DFT results

r2SCAN meta-GGA run on amorphous Cu20Ni16Ta11Zr53 (remark: a learned potential made the glass) finished: 300 K resistivity by the Kubo-Greenwood (KG) method = 158 μΩ·cm
r2SCAN meta-GGA run on Sr3W2N6 (I4/mmm) (remark: has imaginary modes; without LO-TO splitting) finished: highest optical phonon frequency at Γ = 901 cm-1